{"formula": "Si2B11O10S7", "sg": "P-1", "xc": "r2SCAN+rVV10", "total magnetic moment per atom [μB per atom]": 0.00}
{"formula": "Sr2Sb2O2Se3", "sg": "C2/c", "xc": "r²SCAN", "total magnetic moment per atom [μB per atom]": 0.00}
{"formula": "cubic Rb2KFeF6", "xc": "r2SCAN+U", "remark": "the magnetic order is undecided", "total magnetic moment per atom [μB per atom]": 0.50}
{"formula": "NaNiAs (sodium nickel arsenide)", "sg": "P63/mmc", "xc": "r²SCAN", "total magnetic moment per atom [μB per atom]": 0.00}
{"formula": "PbTiF6 (lead titanium fluoride)", "sg": "R-3m", "xc": "r²SCAN", "total magnetic moment per atom [μB per atom]": 0.00}
{"formula": "LiMn2Zn2P3 (lithium manganese zinc phosphide)", "sg": "Cm", "xc": "r2SCAN+rVV10", "total magnetic moment per atom [μB per atom]": 0.00}
{"formula": "BiIBrCl", "sg": "Pnma", "xc": "r2SCAN+D4", "total magnetic moment per atom [μB per atom]": 0.00}
{"formula": "KNaTiO3 (potassium sodium titanium oxide)", "sg": "C2/c", "xc": "r2SCAN+rVV10", "total magnetic moment per atom [μB per atom]": 0.00}
{"formula": "Na3BO3", "sg": "P21/c", "xc": "GGA-PBEsol", "total magnetic moment per atom [μB per atom]": 0.00}
{"formula": "Dy-124 (Ba2DyCu4O8)", "xc": "r²SCAN", "remark": "4f moments left out", "total magnetic moment per atom [μB per atom]": 0.00}
{"formula": "NbI2Br3", "sg": "C2/m", "xc": "r2SCAN+D4", "total magnetic moment per atom [μB per atom]": 0.00}
{"formula": "CsAlF4 (cesium aluminum fluoride)", "sg": "P4/nbm", "xc": "GGA-PBE", "total magnetic moment per atom [μB per atom]": 0.00}
{"formula": "Li2TiTeO6", "sg": "R3", "xc": "r2SCAN+rVV10", "total magnetic moment per atom [μB per atom]": 0.00}
{"formula": "BaS2", "sg": "I4/mcm", "xc": "r2SCAN+rVV10", "total magnetic moment per atom [μB per atom]": 0.00}
{"formula": "La2S3 (lanthanum sulfide)", "sg": "Cmc21", "xc": "r2SCAN+rVV10", "total magnetic moment per atom [μB per atom]": 0.00}
{"formula": "NaAgMnCl4 (sodium silver manganese chloride)", "sg": "P2/m", "xc": "r2SCAN+U+rVV10", "remark": "the magnetic order is undecided", "total magnetic moment per atom [μB per atom]": 0.00}
{"formula": "permingeatite (Cu3SbSe4)", "xc": "HSE", "total magnetic moment per atom [μB per atom]": 0.00}
{"formula": "Mg3Si2O5(OH)4", "sg": "P31m", "xc": "r²SCAN", "total magnetic moment per atom [μB per atom]": 0.00}
{"formula": "RbBO2", "sg": "R-3c", "xc": "r²SCAN", "total magnetic moment per atom [μB per atom]": 0.00}
{"formula": "CaMg6ZrB4", "sg": "P3m1", "xc": "r²SCAN", "total magnetic moment per atom [μB per atom]": 0.00}
{"formula": "GeV2O4", "sg": "Fd-3m", "xc": "r2SCAN+U", "total magnetic moment per atom [μB per atom]": 0.00}
{"formula": "Cs2AgAuS2", "sg": "C2/m", "xc": "r2SCAN+rVV10", "total magnetic moment per atom [μB per atom]": 0.00}
{"formula": "CuMn2Te4 (copper manganese telluride)", "sg": "Fd-3m", "xc": "r²SCAN", "total magnetic moment per atom [μB per atom]": 1.02}
{"formula": "Ac3Pt5Si (actinium platinum silicide)", "sg": "P-62m", "xc": "r²SCAN", "total magnetic moment per atom [μB per atom]": 0.00}
{"formula": "SrCaPd2P2 (strontium calcium palladium phosphide)", "sg": "P-6m2", "xc": "r²SCAN", "total magnetic moment per atom [μB per atom]": 0.00}
{"formula": "Ba3SnS (barium tin sulfide)", "sg": "Pnma", "xc": "r2SCAN+rVV10", "total magnetic moment per atom [μB per atom]": 0.00}
{"formula": "LaMoSiH", "sg": "P4/nmm", "xc": "r²SCAN", "total magnetic moment per atom [μB per atom]": 0.00}
{"formula": "LiMn4N4 (lithium manganese nitride)", "sg": "I4/m", "xc": "r²SCAN", "total magnetic moment per atom [μB per atom]": 0.00}
{"formula": "PtAlGe (platinum aluminum germanide)", "sg": "F-43m", "xc": "r²SCAN", "total magnetic moment per atom [μB per atom]": 0.00}
{"formula": "AmB6 (americium boride)", "sg": "Pm-3m", "xc": "GGA-PBE", "total magnetic moment per atom [μB per atom]": 0.00}
{"formula": "EuIr3B (europium iridium boride)", "sg": "Fd-3m", "xc": "r²SCAN", "total magnetic moment per atom [μB per atom]": 1.25}
{"formula": "GeS2Br6F6", "sg": "P-1", "xc": "r2SCAN+D4", "total magnetic moment per atom [μB per atom]": 0.00}